PBEsol gives the (100) surface of Si5CGe4 [Imm2] (3.7 Å film) a valence band maximum below the vacuum level of 5.07 eV.
HSE06@PBE predicts that the (001) surface of low cristobalite (SiO2) (8.8 Å thick) has a valence band maximum below the vacuum level of 9.48 eV. When SiO2 (amorphous) is measured, the surface ionisation energy is 9.4 eV.